Calculated properties

r2SCAN+rVV10 shifted to the HSE06 gap run on C3H2N2O3 in P21/c finished: direct absorption edge (α = 1 μm⁻¹) = 4.59 eV, computed absorption threshold measured from the band-gap energy = 0.27 eV, direct absorption edge (α = 10 μm⁻¹) = 5.39 eV, direct absorption coefficient at 589 nm = 0.00 per μm, limiting efficiency of a 0.5-micrometre-thick solar cell based on the direct absorption spectrum = 0.0 %